1. LiBaCuAs2 in I-4m2: r²SCAN conventional cell volume (10 atoms) 206.4 Å³